Computed values

When holes in CaGe2O5 (Pbam) is calculated with r²SCAN + spin-orbit coupling (remark: The holes are so heavy that they may hop rather than move in bands, which the calculation assumes), the thermopower at 600 K for a doping level of 1e+18 cm⁻³ is 858 μV/K, the thermopower at 600 K for a doping level of 1e+19 cm⁻³ is 660 μV/K, the thermopower at 600 K for a doping level of 1e+20 cm⁻³ is 462 μV/K and the thermopower at 600 K for a doping level of 1e+21 cm⁻³ is 264 μV/K. We ran r²SCAN + spin-orbit coupling on conduction-band electrons in Sr3SiO5 (I4/mcm) and found that its thermopower at 600 K for a doping level of 1e+18 cm⁻³ is -592 μV/K, its thermopower at 600 K for a doping level of 1e+19 cm⁻³ is -398 μV/K, its thermopower at 600 K for a doping level of 1e+20 cm⁻³ is -232 μV/K and its thermopower at 600 K for a doping level of 1e+21 cm⁻³ is -109 μV/K. We ran r²SCAN + spin-orbit coupling on conduction-band electrons in NbSeBr3 (P2/c) (remark: The undoped crystal's own electrons and holes change the coefficient by 10 μV/K or more up to 10¹⁹ per cm³ at 900 K, and the second set's often at heavier doping and lower temperature too. Those values hang on the gap, and on giving electrons and holes the same relaxation time. r2SCAN usually makes a gap too narrow. HSE06 gives these bands a gap of 1.68 eV) and found that its thermopower at 600 K for a doping level of 1e+18 cm⁻³ is -687 μV/K, its thermopower at 600 K for a doping level of 1e+19 cm⁻³ is -490 μV/K, its thermopower at 600 K for a doping level of 1e+20 cm⁻³ is -294 μV/K and its thermopower at 600 K for a doping level of 1e+21 cm⁻³ is -108 μV/K. When electrons in Mg2(PO4)Cl (Pna21) is calculated with r²SCAN + spin-orbit coupling, the thermopower at 600 K for a doping level of 1e+18 cm⁻³ is -475 μV/K, the thermopower at 600 K for a doping level of 1e+19 cm⁻³ is -280 μV/K and the thermopower at 600 K for a doping level of 1e+20 cm⁻³ is -112 μV/K. When conduction-band electrons in Hg2CdTe2S (Cmc2_1) is calculated with r²SCAN + spin-orbit coupling (remark: The undoped crystal's own electrons and holes change the coefficient by 10 μV/K or more up to 10¹⁸ per cm³ at 600 K and up to 10¹⁹ at 900 K, and the second set's often at heavier doping and lower temperature too. Those values hang on the gap, and on giving electrons and holes the same relaxation time. r2SCAN usually makes a gap too narrow. HSE06 gives these bands a gap of 0.47 eV), the thermopower at 600 K for a doping level of 1e+18 cm⁻³ is -118 μV/K and the thermopower at 600 K for a doping level of 1e+19 cm⁻³ is -78 μV/K. When hole carriers in bixbyite In2O3 (Ia-3) is calculated with r²SCAN + spin-orbit coupling (remark: The holes are so heavy that they may hop rather than move in bands, which the calculation assumes), the thermopower at 600 K for a doping level of 1e+18 cm⁻³ is 861 μV/K, the thermopower at 600 K for a doping level of 1e+19 cm⁻³ is 663 μV/K, the thermopower at 600 K for a doping level of 1e+20 cm⁻³ is 464 μV/K and the thermopower at 600 K for a doping level of 1e+21 cm⁻³ is 266 μV/K. We ran HSE06 + spin-orbit coupling on hole carriers in spinel CdAl2S4 and found that its thermopower at 600 K for a doping level of 1e+18 cm⁻³ is 755 μV/K, its thermopower at 600 K for a doping level of 1e+19 cm⁻³ is 557 μV/K, its thermopower at 600 K for a doping level of 1e+20 cm⁻³ is 358 μV/K and its thermopower at 600 K for a doping level of 1e+21 cm⁻³ is 162 μV/K. When conduction-band electrons in ZnGe(PO4)2 (C2/m) is calculated with HSE06 + spin-orbit coupling, the thermopower at 600 K for a doping level of 1e+18 cm⁻³ is -478 μV/K, the thermopower at 600 K for a doping level of 1e+19 cm⁻³ is -284 μV/K and the thermopower at 600 K for a doping level of 1e+20 cm⁻³ is -114 μV/K. We ran HSE06 + spin-orbit coupling on hole carriers in Cs2PdI2Br4 (I4/mmm) and found that its thermopower at 600 K for a doping level of 1e+18 cm⁻³ is 651 μV/K, its thermopower at 600 K for a doping level of 1e+19 cm⁻³ is 454 μV/K, its thermopower at 600 K for a doping level of 1e+20 cm⁻³ is 267 μV/K and its thermopower at 600 K for a doping level of 1e+21 cm⁻³ is 111 μV/K. When conduction-band electrons in BaSrCu2S2F2 (P4mm) is calculated with r²SCAN + spin-orbit coupling, the thermopower at 600 K for a doping level of 1e+18 cm⁻³ is -566 μV/K, the thermopower at 600 K for a doping level of 1e+19 cm⁻³ is -369 μV/K, the thermopower at 600 K for a doping level of 1e+20 cm⁻³ is -180 μV/K and the thermopower at 600 K for a doping level of 1e+21 cm⁻³ is -44 μV/K. When holes in Ca3P2 (C2/m) is calculated with r²SCAN + spin-orbit coupling, the thermopower at 600 K for a doping level of 1e+18 cm⁻³ is 698 μV/K, the thermopower at 600 K for a doping level of 1e+19 cm⁻³ is 500 μV/K, the thermopower at 600 K for a doping level of 1e+20 cm⁻³ is 303 μV/K and the thermopower at 600 K for a doping level of 1e+21 cm⁻³ is 121 μV/K. We ran r²SCAN + spin-orbit coupling on conduction-band electrons in Mg2CdTeSe2 (Cmc2_1) and found that its thermopower at 600 K for a doping level of 1e+18 cm⁻³ is -372 μV/K, its thermopower at 600 K for a doping level of 1e+19 cm⁻³ is -186 μV/K and its thermopower at 600 K for a doping level of 1e+20 cm⁻³ is -58 μV/K.